Computed values

With r2SCAN, we obtain for Rh7AsP3 [R3m] a total magnetic moment per formula unit of 0.00 μB.
With r2SCAN, we obtain for MnCr3Te4 [P-42m] (remark: another spin order may be lower) a net magnetic moment of 0.62 μB per formula unit.
Calculations on Sc4TaC4 [C2/m] with r2SCAN (remark: the magnetic order is undecided) yield a net magnetic moment of 0.97 μB per formula unit.
With r2SCAN+D4, we obtain for monoclinic As₂O₂Cl₆ [No. 14] a net magnetic moment of 0.00 μB/formula unit.
Calculations on YMgCu4 [Cmmm] with r2SCAN yield a net magnetic moment of 0.00 μB/formula unit.
With r2SCAN, we obtain for tetragonal Mn₂BaN₂ [No. 119] a total magnetic moment of 0.00 μB per formula unit.
Calculations on AgGaGeTe4 [I-4] with r2SCAN+rVV10 yield a net magnetic moment of 0.00 μB per formula unit.
With r2SCAN, we obtain for K2MnH5 [P4/mmm] (remark: not the ground state; doubtful: it relaxed to a cell whose proportions differ from the given one's by over 8%) a net magnetic moment per f.u. of 0.00 μ_B.
With r2SCAN+rVV10, we obtain for trigonal Al₂CdSb₂Te [No. 156] a total magnetic moment of 0.00 μB per formula unit.
Calculations on monoclinic CoFe₄GeAs₃ [No. 8] with r2SCAN (remark: the magnetic order is undecided) yield a total magnetic moment per formula unit of 11.9 μB.
With HSE06, we obtain for Ti2Cr2CuTe8 [Imm2] (remark: another spin order may be lower) a total spin moment of 5.9 μB/formula unit.
Calculations on titanite-type CaSi₂O₅ with r2SCAN yield a magnetic moment per formula unit of 0.00 μB.